First-principles data

* CaLaRu4Be4 (space group P4/mmm): r²SCAN+rVV10 total spin moment 0.00 μB/formula unit
* Pt4Ge3SiTe4 (space group R3): r²SCAN+rVV10 total spin moment 0.00 μB/formula unit